LiGeTe2 (P-1, #2) by r2SCAN+rVV10 → effective mass m_n* for electrons 22° away from the a axis 0.24 mₑ, m_e* at 16° from [1−1−1] 0.38 mₑ, m_e* at 22° from the (010) plane normal 0.51 mₑ
C8H9NO9Zn (P-1, #2) by r2SCAN+rVV10 → m_e* at 11° from [1−10] 4.9 mₑ, m_e* at 14° from [110] 33 mₑ
calcium scandium aluminum selenide Ca2ScAlSe5 (Cmc2_1, #36) by r2SCAN → electron effective mass m_e* along the a direction 0.32 mₑ, effective mass of electrons along the crystallographic c axis 0.78 mₑ, electron effective mass along b 2.6 mₑ
C23H13Cl2NO (P-1, #2) by r2SCAN+rVV10 → m_e* at 4° from [1−11] 2.3 mₑ, m_e* at 7° from [1−1−1] 6.4 mₑ, m_e* at 10° from [110] 37 mₑ
Li2AgRuF8 (Cmmm) by r2SCAN → effective mass of electrons along the crystallographic c axis 0.50 mₑ, electron effective mass along b 13 mₑ
Ag2IF·H2O (P2_1, #4) by r2SCAN+rVV10 → electron effective mass along b 0.22 mₑ, effective mass m_n* for electrons 10° away from the a axis 0.23 mₑ, electron effective mass m_e* at 10° from the (001) normal 0.47 mₑ
ordered Ge0.25Si0.75O2 (P3_221, #154) by r2SCAN → conduction-band effective mass parallel to the ab plane 0.57 mₑ, effective mass of electrons along the crystallographic c axis 0.54 mₑ
FrCe(SO4)2 (P-3, #147) by r2SCAN+U → conduction-band effective mass parallel to the ab plane 29 mₑ
ordered SnTe0.25Se0.75 (Pm, #6) by r2SCAN+rVV10 → effective mass m_n* for electrons 6° away from the a axis 0.21 mₑ, electron effective mass along b 0.24 mₑ, electron effective mass m_e* at 6° from the (001) normal 0.39 mₑ
W2OF8 (P1) by r2SCAN+U+rVV10 → conduction-band effective mass at 15° from the c axis 3.4 mₑ, m_e* at 15° from the (100) plane normal 9.7 mₑ, conduction-band effective mass at 13° to the b direction 26 mₑ
praseodymium copper oxide Pr2Cu2O5 (Pbam, #55) by r2SCAN → effective mass of electrons along the crystallographic c axis 1.2 mₑ, electron effective mass m_e* along the a direction 1.3 mₑ, electron effective mass along b 2.9 mₑ
Cs2PbICl3 (I4mm) by r2SCAN+rVV10 → conduction-band effective mass parallel to the ab plane 0.29 mₑ, effective mass of electrons along the crystallographic c axis 3.2 mₑ
Y2O2Te (Fddd) by r2SCAN → effective mass of electrons along the crystallographic c axis 0.58 mₑ, electron effective mass m_e* along the a direction 0.68 mₑ, electron effective mass along b 1.5 mₑ
francium potassium hydride Fr2KH3 (Immm, #71) by r2SCAN+rVV10 → electron effective mass m_e* along the a direction 0.39 mₑ, electron effective mass along b 0.47 mₑ, effective mass of electrons along the crystallographic c axis 0.56 mₑ
KSi2N3 (Cmc2_1, #36) by r2SCAN → electron effective mass m_e* along the a direction 0.47 mₑ, effective mass of electrons along the crystallographic c axis 0.78 mₑ, electron effective mass along b 0.98 mₑ
RuOBrCl (Imm2) by r2SCAN+rVV10 → electron effective mass along b 0.17 mₑ, electron effective mass m_e* along the a direction 7.7 mₑ